Calculated properties

r²SCAN+rVV10 predicts that BiInS2 in C2/m has an elastic stiffness constant C44 of 25.9 GPa, an elastic stiffness constant C55 of 6.4 GPa, an elastic stiffness constant C66 of 2.7 GPa, an elastic stiffness constant C15 of 14.6 GPa, an elastic stiffness constant C25 of -1.0 GPa and an elastic stiffness constant C35 of 2.7 GPa. r2SCAN meta-GGA gives Ca2PtN2 in I4/mmm, #139 (calculated at 300 K) a κ_L of 9.7 W m-1 K-1, a phonon thermal conductivity of the isotopically pure crystal of 9.8 W m-1 K-1, a phonon thermal conductivity for a grain size of 100 nm of 5.5 W m-1 K-1, a lattice thermal diffusivity of 4.5 mm²/s, a C_V per unit volume of 2.17 MJ/(m³ K) and a heat-capacity-weighted anharmonic linewidth (% of frequency) of 1.2. r2SCAN meta-GGA gives V2Ru3Si in Cmmm a resistivity × MFP, worst axis of 29.1 ×10⁻¹⁶ Ω m² and a transport spin polarization P_t of 30 %. r2SCAN meta-GGA gives Ba2Ir3Pt in Cm, #8 (remark: doubtful) a formation energy per atom of -0.33 eV/atom.